DFT results

## TaNb3Bi4 in Pmm2
DFT-PBE results
unit cell volume (8 atoms): 190.3 Å³

## ScSbPo3 in R3m
HSE06+D3 results
unit cell volume (hexagonal axes): 465.2 Å³
number of atoms in the cell: 15

## HfMgB4 in P6/mmm
DFT-r2SCAN results
unit cell volume (Z = 1): 58.92 Å³

## NbAlSr2O6 in P4/mmm
r2SCAN+rVV10 results
unit cell volume (Z = 1): 119.5 Å³

## Hf3TaPt4Si4 in Pm
PET-OMAD-S (machine-learned potential) results
unit cell volume: 186.4 Å³
number of atoms in the cell: 12

## SiIBr2 in C2/m
r2SCAN+D3(BJ) results
cell volume: 592.8 Å³
number of formula units Z: 4
volume per atom: 37.05 Å³

## InGa2As2Bi in P3m1
PET-OMAD-S (machine-learned potential) results
unit cell volume: 164.5 Å³
number of atoms in the cell: 6

## MnTi3 in Pm-3n
DFT-PBEsol results
volume of the conventional unit cell (Z = 2): 118.7 Å³

## Sn4CoOs in I422
DFT-r2SCAN results
unit cell volume: 227.6 Å³
number of formula units Z: 2
volume per atom: 18.96 Å³

## SrCa3Pd2 in C2/m
r2SCAN+rVV10 results
volume of the conventional unit cell: 758.9 Å³
number of atoms in the cell: 24

## SnMgAsSb in R3m
PET-OMat-S (machine-learned potential) results
conventional cell volume (hexagonal axes, 12 atoms): 383.4 Å³

## Mg6S5Te in C222
PET-OMAD-S (machine-learned potential) results
unit cell volume (Z = 2): 577.8 Å³

## Ti3AlC in Pm-3m
MACE-MPA-0 (machine-learned potential) results
volume of the conventional unit cell (Z = 1): 71.63 Å³

## Ta2PdS6 in C2/m
r2SCAN+rVV10 results
unit cell volume: 351.0 Å³
number of formula units Z: 2

## C5H10N2Se2 in C2/c
rVV10 results
unit cell volume (76 atoms): 743.0 Å³
volume per atom: 9.776 Å³

## La4AgAuGe4 in Cm
DFT-PBEsol results
unit-cell volume: 483.5 Å³
number of formula units Z: 2